DFT results

compound & space group & system & functional & remark & result \\
\hline
NaCu2NbS4 & Ama2, No. 40 & electrons & HSE06 with spin–orbit coupling & - & S at carrier concentration 1e+18 cm⁻³ and T = 900 K -745 μV/K; S at carrier concentration 1e+19 cm⁻³ and T = 900 K -547 μV/K; S at carrier concentration 1e+20 cm⁻³ and T = 900 K -350 μV/K; S at carrier concentration 1e+21 cm⁻³ and T = 900 K -158 μV/K \\
indium monotelluride (InTe) & R3m, No. 160 & - & r²SCAN with spin–orbit coupling & The undoped crystal's own electrons and holes change the coefficient by 10 μV/K or more up to 10¹⁸ per cm³ at 900 K, and the second set's often at heavier doping and lower temperature too. Those values hang on the gap, and on giving electrons and holes the same relaxation time. r2SCAN usually makes a gap too narrow. HSE06 gives these bands a gap of 0.90 eV & undoped Seebeck coefficient at 600 K -19 μV/K; undoped Seebeck coefficient at 900 K -45 μV/K \\
barium cuprate (BaCuO2) & P63/mmc, No. 194 & - & DFT (r2SCAN) & - & bulk-to-shear modulus ratio 4.20; longitudinal sound velocity 3.97 km/s; speed of sound (transverse waves) 1.69 km/s; average sound velocity 1.91 km/s; Debye temperature θ_D 203 K; minimum lattice thermal conductivity 0.52 W/(m K) \\
Hf2PtS5Se & P3m1, No. 156 & under uniaxial strain of -1% in the [1-100] direction & PET-MAD-S 1.6+D3(BJ) (machine-learned potential) & - & lowest zone-center optical phonon frequency (negative if imaginary) 21.39 cm^-1 \\